Calculated properties

We ran HSE06, on the structure from r²SCAN+rVV10 on alpha-CsCl and found that its electronic permittivity in HSE06 is 2.74. When it is measured, the electronic permittivity is 2.6 (CsCl type, infrared reflectivity oscillator fit).